Simulation summary

r2SCAN+rVV10 run on Ca2CuO2I2 (space group I4/mmm) finished: electron density-of-states effective mass = 2.3 m₀, effective DOS Nc (T = 300 K) = 8.9e+19 cm⁻³, energy separation to the next conduction band of the same spin = 3.21 eV, mh* = 0.70 m₀, density of states effective mass of holes = 2.6 m₀, effective valence band density of states (300 K) = 1e+20 cm⁻³
r2SCAN+U+rVV10 run on trigonal RbCoSbCl6 (space group P312) finished: electron density-of-states effective mass = 12 m₀, effective DOS Nc (T = 300 K) = 1.1e+21 cm⁻³, energy separation to the next conduction band of the same spin = 0.59 eV, absolute energy difference between the majority- and minority-spin conduction band edges = 0.99 eV, mh* = 12 m₀, density of states effective mass of holes = 10 m₀
r2SCAN+rVV10 run on trigonal BiGeTe3 (space group P-31m) finished: electron density-of-states effective mass = 0.32 m₀, effective DOS Nc (T = 300 K) = 4.6e+18 cm⁻³, energy separation between the two lowest conduction bands = 0.61 eV, mh* = 0.47 m₀, density of states effective mass of holes = 0.70 m₀, effective valence band density of states (300 K) = 1.5e+19 cm⁻³
DFT (r2SCAN) run on monoclinic NaNpGeO5 (space group C2/c) finished: electron density-of-states effective mass = 15 m₀, effective DOS Nc (T = 300 K) = 1.4e+21 cm⁻³, energy separation to the next conduction band of the same spin = 0.05 eV, mh* = 15 m₀, density of states effective mass of holes = 18 m₀, effective valence band density of states (300 K) = 1.9e+21 cm⁻³
DFT (r2SCAN) run on rhombohedral Cu3TeS3Br (space group R3m) finished: electron density-of-states effective mass = 2.5 m₀, effective DOS Nc (T = 300 K) = 9.8e+19 cm⁻³, energy separation between the two lowest conduction bands = 0.00 eV, mh* = 1.5 m₀, density of states effective mass of holes = 2.6 m₀, effective valence band density of states (300 K) = 1e+20 cm⁻³
r2SCAN+rVV10 run on C40H28N2NiO6 (space group P-1) finished: electron density-of-states effective mass = 2.6 m₀, effective DOS Nc (T = 300 K) = 1.1e+20 cm⁻³, energy separation to the next conduction band of the same spin = 0.26 eV, absolute energy difference between the majority- and minority-spin conduction band edges = 0.00 eV, mh* = 3.2 m₀, density of states effective mass of holes = 2.8 m₀
DFT (r2SCAN) run on cubic Ba2GdNpO6 (space group Fm-3m) finished: electron density-of-states effective mass = 24 m₀, effective DOS Nc (T = 300 K) = 3e+21 cm⁻³, energy separation to the next conduction band of the same spin = 0.00 eV, mh* = 5.4 m₀, density of states effective mass of holes = 5.2 m₀, effective valence band density of states (300 K) = 3e+20 cm⁻³
DFT (r2SCAN) run on orthorhombic Li2(OH)At (space group Pnma) finished: electron density-of-states effective mass = 0.34 m₀, effective DOS Nc (T = 300 K) = 5e+18 cm⁻³, energy separation between the two lowest conduction bands = 1.15 eV, mh* = 2.6 m₀, density of states effective mass of holes = 8.1 m₀, effective valence band density of states (300 K) = 5.8e+20 cm⁻³
r2SCAN+rVV10 run on C13H21NO2S2 (space group P21) finished: electron density-of-states effective mass = 7.5 m₀, effective DOS Nc (T = 300 K) = 5.1e+20 cm⁻³, energy separation between the two lowest conduction bands = 0.00 eV, mh* = 16 m₀, density of states effective mass of holes = 14 m₀, effective valence band density of states (300 K) = 1.4e+21 cm⁻³
DFT (r2SCAN) run on K2CO3 (space group P21/c) finished: electron density-of-states effective mass = 0.62 m₀, effective DOS Nc (T = 300 K) = 1.2e+19 cm⁻³, energy separation between the two lowest conduction bands = 1.03 eV, mh* = 7.6 m₀, density of states effective mass of holes = 13 m₀, effective valence band density of states (300 K) = 1.1e+21 cm⁻³
r2SCAN+rVV10 run on rhombohedral As2Te2Se (space group R-3m) finished: electron density-of-states effective mass = 0.19 m₀, effective DOS Nc (T = 300 K) = 2e+18 cm⁻³, energy separation between the two lowest conduction bands = 0.24 eV, mh* = 0.32 m₀, density of states effective mass of holes = 1.3 m₀, effective valence band density of states (300 K) = 3.9e+19 cm⁻³
r2SCAN+U run on orthorhombic SrMnF4 (space group Cmcm) finished: electron density-of-states effective mass = 0.61 m₀, effective DOS Nc (T = 300 K) = 1.2e+19 cm⁻³, energy separation to the next conduction band of the same spin = 1.83 eV, mh* = 13 m₀, density of states effective mass of holes = 18 m₀, effective valence band density of states (300 K) = 2e+21 cm⁻³
DFT (r2SCAN) run on rhombohedral LiSnF3 (space group R3m) finished: electron density-of-states effective mass = 1.3 m₀, effective DOS Nc (T = 300 K) = 3.6e+19 cm⁻³, energy separation between the two lowest conduction bands = 2.69 eV, mh* = 2.3 m₀, density of states effective mass of holes = 5.3 m₀, effective valence band density of states (300 K) = 3.1e+20 cm⁻³
r2SCAN+U run on triclinic K2Fe(SeO4)2·2H2O (space group P-1) finished: electron density-of-states effective mass = 0.59 m₀, effective DOS Nc (T = 300 K) = 1.1e+19 cm⁻³, energy separation to the next conduction band of the same spin = 1.04 eV, density of states effective mass of holes = 26 m₀, effective valence band density of states (300 K) = 3.3e+21 cm⁻³, valence-band separation Ev1 − Ev2 within the VBM spin channel = 1.29 eV
r2SCAN+rVV10 run on Fr2RbScCl6 (space group Fm-3m) finished: electron density-of-states effective mass = 8.1 m₀, effective DOS Nc (T = 300 K) = 5.8e+20 cm⁻³, energy separation between the two lowest conduction bands = 0.00 eV, mh* = 3.8 m₀, density of states effective mass of holes = 13 m₀, effective valence band density of states (300 K) = 1.1e+21 cm⁻³
r2SCAN+rVV10 run on BiAuSe2 (space group R-3m) finished: electron density-of-states effective mass = 0.40 m₀, effective DOS Nc (T = 300 K) = 6.3e+18 cm⁻³, energy separation between the two lowest conduction bands = 1.20 eV, mh* = 0.74 m₀, density of states effective mass of holes = 4.3 m₀, effective valence band density of states (300 K) = 2.2e+20 cm⁻³
DFT (r2SCAN) run on orthorhombic Sr2BiAlS5 (space group Cmc2_1) finished: electron density-of-states effective mass = 2.5 m₀, effective DOS Nc (T = 300 K) = 9.9e+19 cm⁻³, energy separation between the two lowest conduction bands = 0.00 eV, mh* = 1.2 m₀, density of states effective mass of holes = 2.2 m₀, effective valence band density of states (300 K) = 8.2e+19 cm⁻³
DFT (r2SCAN) run on monoclinic NBBF (space group C2) finished: electron density-of-states effective mass = 0.61 m₀, effective DOS Nc (T = 300 K) = 1.2e+19 cm⁻³, energy separation between the two lowest conduction bands = 1.85 eV, mh* = 4.3 m₀, density of states effective mass of holes = 6.3 m₀, effective valence band density of states (300 K) = 3.9e+20 cm⁻³
r2SCAN+rVV10 run on monoclinic C3H5N2O4PZn (space group P2_1/c) finished: electron density-of-states effective mass = 1.9 m₀, effective DOS Nc (T = 300 K) = 6.6e+19 cm⁻³, energy separation between the two lowest conduction bands = 0.00 eV, mh* = 3.2 m₀, density of states effective mass of holes = 4.6 m₀, effective valence band density of states (300 K) = 2.4e+20 cm⁻³
DFT (r2SCAN) run on Ca2ZnRhO6 (space group C2/m) finished: electron density-of-states effective mass = 3.2 m₀, effective DOS Nc (T = 300 K) = 1.4e+20 cm⁻³, energy separation to the next conduction band of the same spin = 0.10 eV, mh* = 2.6 m₀, density of states effective mass of holes = 2.5 m₀, effective valence band density of states (300 K) = 9.8e+19 cm⁻³
r2SCAN+U run on VSb2O5 (space group Pnma) finished: electron density-of-states effective mass = 2.4 m₀, effective DOS Nc (T = 300 K) = 9.4e+19 cm⁻³, energy separation to the next conduction band of the same spin = 0.00 eV, mh* = 12 m₀, density of states effective mass of holes = 13 m₀, effective valence band density of states (300 K) = 1.2e+21 cm⁻³
r2SCAN+rVV10 run on monoclinic YCl3·6H2O (space group P2/c) finished: electron density-of-states effective mass = 0.49 m₀, effective DOS Nc (T = 300 K) = 8.7e+18 cm⁻³, energy separation between the two lowest conduction bands = 0.43 eV, mh* = 13 m₀, density of states effective mass of holes = 16 m₀, effective valence band density of states (300 K) = 1.5e+21 cm⁻³
r2SCAN+rVV10 run on orthorhombic In5P3S3 (space group Pmm2) finished: electron density-of-states effective mass = 0.15 m₀, effective DOS Nc (T = 300 K) = 1.5e+18 cm⁻³, energy separation between the two lowest conduction bands = 1.03 eV, mh* = 1.5 m₀, density of states effective mass of holes = 3.1 m₀, effective valence band density of states (300 K) = 1.4e+20 cm⁻³
DFT (r2SCAN) run on tetragonal RbGaO2 (space group I-42d) finished: electron density-of-states effective mass = 0.37 m₀, effective DOS Nc (T = 300 K) = 5.6e+18 cm⁻³, energy separation between the two lowest conduction bands = 3.19 eV, mh* = 5.0 m₀, density of states effective mass of holes = 9.2 m₀, effective valence band density of states (300 K) = 7e+20 cm⁻³
r2SCAN+rVV10 run on trigonal CsCaTmCl6 (space group P312) finished: electron density-of-states effective mass = 6.9 m₀, effective DOS Nc (T = 300 K) = 4.6e+20 cm⁻³, energy separation between the two lowest conduction bands = 0.00 eV, mh* = 8.7 m₀, density of states effective mass of holes = 16 m₀, effective valence band density of states (300 K) = 1.6e+21 cm⁻³
r2SCAN+rVV10 run on monoclinic thiophosphoryl fluoride (space group P2_1/c) finished: electron density-of-states effective mass = 0.58 m₀, effective DOS Nc (T = 300 K) = 1.1e+19 cm⁻³, energy separation between the two lowest conduction bands = 0.63 eV, mh* = 7.6 m₀, density of states effective mass of holes = 13 m₀, effective valence band density of states (300 K) = 1.2e+21 cm⁻³
r2SCAN+rVV10 run on C12H10CoN2O6 (space group C2/c) finished: electron density-of-states effective mass = 8.4 m₀, effective DOS Nc (T = 300 K) = 6.1e+20 cm⁻³, energy separation to the next conduction band of the same spin = 0.00 eV, density of states effective mass of holes = 15 m₀, effective valence band density of states (300 K) = 1.4e+21 cm⁻³, valence-band separation Ev1 − Ev2 within the VBM spin channel = 0.00 eV
r2SCAN+rVV10 run on monoclinic C8H10CdK2N2 (space group C2/c) finished: electron density-of-states effective mass = 5.5 m₀, effective DOS Nc (T = 300 K) = 3.3e+20 cm⁻³, energy separation between the two lowest conduction bands = 0.02 eV, mh* = 4.0 m₀, density of states effective mass of holes = 5.7 m₀, effective valence band density of states (300 K) = 3.4e+20 cm⁻³
r2SCAN+rVV10 run on monoclinic C11H11F2NO3 (space group P2_1) finished: electron density-of-states effective mass = 8.4 m₀, effective DOS Nc (T = 300 K) = 6.1e+20 cm⁻³, energy separation between the two lowest conduction bands = 0.00 eV, mh* = 4.6 m₀, density of states effective mass of holes = 7.8 m₀, effective valence band density of states (300 K) = 5.5e+20 cm⁻³
DFT (r2SCAN) run on monoclinic Li3CeNp2S6 (space group C2/m) finished: electron density-of-states effective mass = 0.64 m₀, effective DOS Nc (T = 300 K) = 1.3e+19 cm⁻³, energy separation to the next conduction band of the same spin = 0.43 eV, absolute energy difference between the majority- and minority-spin conduction band edges = 0.49 eV, density of states effective mass of holes = 20 m₀, effective valence band density of states (300 K) = 2.2e+21 cm⁻³
DFT (r2SCAN) run on monoclinic SrCuScS3 (space group C2/m) finished: electron density-of-states effective mass = 0.58 m₀, effective DOS Nc (T = 300 K) = 1.1e+19 cm⁻³, energy separation between the two lowest conduction bands = 0.54 eV, mh* = 0.84 m₀, density of states effective mass of holes = 1.3 m₀, effective valence band density of states (300 K) = 3.6e+19 cm⁻³
DFT (r2SCAN) run on Na4Ce3PuS8 (space group R-3m) finished: electron density-of-states effective mass = 16 m₀, effective DOS Nc (T = 300 K) = 1.6e+21 cm⁻³, energy separation to the next conduction band of the same spin = 0.05 eV, density of states effective mass of holes = 18 m₀, effective valence band density of states (300 K) = 1.9e+21 cm⁻³, valence-band separation Ev1 − Ev2 within the VBM spin channel = 0.02 eV